Computed values

Compound; Space group; Case; lab value; Functional; Remark; Result
Ga2S2Te; I4_1md; -0.5% uniaxial deformation along [100]; -; GGA-PBEsol; doubtful; hole effective mass (harmonic mean over directions) 0.486 mₑ
Rb5RhSeO2; P4/mmm; -; -; BEEF-vdW; doubtful; hole effective mass (harmonic mean over directions) 4.095 mₑ
zinc telluride (ZnTe); R3m; -; "ZnTe (F-43m): shear modulus = 23.5 GPa, Young's modulus = 61 GPa (literature aggregate value); ZnTe (phase not stated): hole mass = 0.6 m_e (300 K, zincblende and wurtzite not distinguished)"; GGA-PBEsol; -; "hole effective mass (harmonic mean over directions) 0.219 mₑ; Hill shear modulus 23.87 GPa; Young's modulus (Voigt–Reuss–Hill average) 61.80 GPa; elastic stiffness constant C11 84.72 GPa; elastic stiffness constant C12 36.74 GPa"
Be2Zn2Se3Te; R3m; -; -; GGA-PBEsol; -; "hole effective mass (harmonic mean over directions) 0.287 mₑ; Hill shear modulus 33.43 GPa; Young's modulus (Voigt–Reuss–Hill average) 85.62 GPa; elastic stiffness constant C11 111.3 GPa; elastic stiffness constant C12 40.04 GPa"